Calculated properties

GGA-PBEsol run on In2 Li5 Mg1 in R3̄m finished: phonon-limited electrical resistivity at 300 K in the lowest-resistivity direction = 10.63 micro-ohm cm, ratio of the largest to the smallest principal resistivity = 1.13, ρph(77 K) from Ziman's resistivity formula = 1.74 micro-ohm cm, temperature coefficient of the phonon-limited resistivity at 300 K = 0.376 % per K, τ_Drude(300 K) = 10.9 fs, unscreened plasma energy ħω_p calculated with the PBEsol functional = 6.38 eV
GGA-PBEsol run on B4 Co1 Mg1 in Cmmm finished: phonon-limited electrical resistivity at 300 K in the lowest-resistivity direction = 12.16 micro-ohm cm, ratio of the largest to the smallest principal resistivity = 2.25, ρph(77 K) from Ziman's resistivity formula = 0.56 micro-ohm cm, temperature coefficient of the phonon-limited resistivity at 300 K = 0.552 % per K, τ_Drude(300 K) = 33.1 fs, unscreened plasma energy ħω_p calculated with the PBEsol functional = 2.80 eV